Within r²SCAN, triclinic LiPbP₃O₉ in #2 is found to have a dimensionless Fröhlich coupling strength for electrons of 5.92, a Frohlich coupling strength for holes of 7.79 and an average longitudinal optical (LO) phonon energy of 48 meV. Within r²SCAN, orthorhombic Cu₂ZnGeSe₂S₂ in #42 is found to have a dimensionless Fröhlich coupling strength for electrons of 0.146, an electron polaron binding energy E_p of 4.6 meV, a conduction-band polaron mass of 0.11 m_e, a Frohlich coupling strength for holes of 0.309, a polaron binding energy E_p (holes) of 9.6 meV and an average longitudinal optical (LO) phonon energy of 32 meV. Within r²SCAN, CdZn3S4 in P-43m is found to have a dimensionless Fröhlich coupling strength for electrons of 0.553, an electron polaron binding energy E_p of 22 meV, a conduction-band polaron mass of 0.21 m_e, a Frohlich coupling strength for holes of 1.18, a polaron binding energy E_p (holes) of 48 meV and a polaron effective mass m_p* (holes) of 1.2 m_e. Within r²SCAN+rVV10 and r²SCAN, orthorhombic BaYAgSe₂S in #63 is found to have a dimensionless Fröhlich coupling strength for electrons of 1.61, an electron polaron binding energy E_p of 43 meV, a conduction-band polaron mass of 0.83 m_e, a Frohlich coupling strength for holes of 1.55, a polaron binding energy E_p (holes) of 41 meV and a polaron effective mass m_p* (holes) of 0.71 m_e. Within r²SCAN, rhombohedral perovskite LaAlO₃ is found to have a dimensionless Fröhlich coupling strength for electrons of 2.34, an electron polaron binding energy E_p of 169 meV, a conduction-band polaron mass of 1.2 m_e, a Frohlich coupling strength for holes of 3.83, a polaron binding energy E_p (holes) of 283 meV and a polaron effective mass m_p* (holes) of 5.6 m_e. monoclinic Bi₇O₅F₁₁ in #5 was studied in r²SCAN, where its dimensionless Fröhlich coupling strength for electrons equals 3.96, its electron polaron binding energy E_p equals 202 meV, its conduction-band polaron mass equals 3.1 m_e and its average longitudinal optical (LO) phonon energy equals 48 meV. Within r²SCAN, cubic RbCdF₃ is found to have a dimensionless Fröhlich coupling strength for electrons of 5.12, an electron polaron binding energy E_p of 168 meV, a conduction-band polaron mass of 1.9 m_e, a Frohlich coupling strength for holes of 9.90 and an average longitudinal optical (LO) phonon energy of 30 meV. Within r²SCAN, CuAlTeSe in Cc is found to have a dimensionless Fröhlich coupling strength for electrons of 0.174, an electron polaron binding energy E_p of 6.6 meV, a conduction-band polaron mass of 0.15 m_e, a Frohlich coupling strength for holes of 0.326, a polaron binding energy E_p (holes) of 12 meV and an average longitudinal optical (LO) phonon energy of 38 meV. Within r²SCAN, alpha-B₂O₃ is found to have a dimensionless Fröhlich coupling strength for electrons of 2.71, an electron polaron binding energy E_p of 338 meV, a conduction-band polaron mass of 3.9 m_e, a Frohlich coupling strength for holes of 6.28 and an average longitudinal optical (LO) phonon energy of 120 meV. Within r²SCAN, monoclinic Cu₂ZrTeSeS in #12 is found to have a dimensionless Fröhlich coupling strength for electrons of 0.435, an electron polaron binding energy E_p of 11 meV, a conduction-band polaron mass of 0.88 m_e, a Frohlich coupling strength for holes of 0.281, a polaron binding energy E_p (holes) of 7.2 meV and a polaron effective mass m_p* (holes) of 0.32 m_e. Within r²SCAN+rVV10 and r²SCAN, monoclinic USb₂O₆ in #12 is found to have a dimensionless Fröhlich coupling strength for electrons of 9.03, a Frohlich coupling strength for holes of 2.07, a polaron binding energy E_p (holes) of 125 meV, a polaron effective mass m_p* (holes) of 1.5 m_e and an average longitudinal optical (LO) phonon energy of 58 meV. Within r²SCAN, triclinic ordered Hf₀.₇₅Zr₀.₂₅O₂ in #2 is found to have a dimensionless Fröhlich coupling strength for electrons of 2.93, an electron polaron binding energy E_p of 246 meV, a conduction-band polaron mass of 3.7 m_e, a Frohlich coupling strength for holes of 3.59, a polaron binding energy E_p (holes) of 304 meV and a polaron effective mass m_p* (holes) of 6.4 m_e. Within r²SCAN, SrHfGe2O7 in C2 is found to have a dimensionless Fröhlich coupling strength for electrons of 2.32, an electron polaron binding energy E_p of 137 meV, a conduction-band polaron mass of 0.70 m_e, a Frohlich coupling strength for holes of 5.74 and an average longitudinal optical (LO) phonon energy of 57 meV. tetragonal La₂NTeF in #119 was studied in r²SCAN, where its dimensionless Fröhlich coupling strength for electrons equals 2.24, its electron polaron binding energy E_p equals 77 meV and its average longitudinal optical (LO) phonon energy equals 33 meV. Within r²SCAN, orthorhombic Ca₂LaTaN₄ in #31 is found to have a dimensionless Fröhlich coupling strength for electrons of 1.79, an electron polaron binding energy E_p of 113 meV, a conduction-band polaron mass of 1.6 m_e, a Frohlich coupling strength for holes of 2.74, a polaron binding energy E_p (holes) of 173 meV and a polaron effective mass m_p* (holes) of 5.1 m_e. Within r²SCAN, monoclinic KNdPdO₃ in #12 is found to have a dimensionless Fröhlich coupling strength for electrons of 2.36, an electron polaron binding energy E_p of 113 meV, a conduction-band polaron mass of 1.4 m_e and an average longitudinal optical (LO) phonon energy of 46 meV. Within r²SCAN+rVV10 and r²SCAN, orthorhombic Ba₂YAlS₅ in #36 is found to have a dimensionless Fröhlich coupling strength for electrons of 1.80, an electron polaron binding energy E_p of 60 meV, a conduction-band polaron mass of 0.70 m_e, a Frohlich coupling strength for holes of 2.70 and a polaron binding energy E_p (holes) of 92 meV. Within r²SCAN, SrZnOSe in P63mc is found to have a dimensionless Fröhlich coupling strength for electrons of 1.05, an electron polaron binding energy E_p of 39 meV, a conduction-band polaron mass of 0.26 m_e, a Frohlich coupling strength for holes of 2.03, a polaron binding energy E_p (holes) of 77 meV and a polaron effective mass m_p* (holes) of 1.5 m_e. ThTi2O6 in C2/c was studied in r²SCAN, where its dimensionless Fröhlich coupling strength for electrons equals 4.79, its electron polaron binding energy E_p equals 390 meV and its average longitudinal optical (LO) phonon energy equals 77 meV. Within r²SCAN, triclinic Tl₂Zn(H₂P₂O₇)₂·2H₂O in #2 is found to have a dimensionless Fröhlich coupling strength for electrons of 6.01 and an average longitudinal optical (LO) phonon energy of 38 meV. Pb3Zn3(TeO6)(PO4)2 in P321 was studied in r²SCAN, where its dimensionless Fröhlich coupling strength for electrons equals 3.30, its electron polaron binding energy E_p equals 127 meV, its conduction-band polaron mass equals 1.0 m_e, its Frohlich coupling strength for holes equals 8.28 and its average longitudinal optical (LO) phonon energy equals 37 meV. olivine-type LiInSiO₄ was studied in r²SCAN, where its dimensionless Fröhlich coupling strength for electrons equals 1.96, its electron polaron binding energy E_p equals 140 meV, its conduction-band polaron mass equals 0.61 m_e, its Frohlich coupling strength for holes equals 6.64 and its average longitudinal optical (LO) phonon energy equals 70 meV. Within r²SCAN+rVV10 and r²SCAN, orthorhombic Bi₂Se₂S in #62 is found to have a dimensionless Fröhlich coupling strength for electrons of 1.22, an electron polaron binding energy E_p of 27 meV, a Frohlich coupling strength for holes of 1.20, a polaron binding energy E_p (holes) of 25 meV and an average longitudinal optical (LO) phonon energy of 21 meV. Within r²SCAN, MgZnS2 in I-42d is found to have a dimensionless Fröhlich coupling strength for electrons of 0.729, an electron polaron binding energy E_p of 35 meV, a conduction-band polaron mass of 0.28 m_e, a Frohlich coupling strength for holes of 1.61, a polaron binding energy E_p (holes) of 77 meV and a polaron effective mass m_p* (holes) of 1.7 m_e.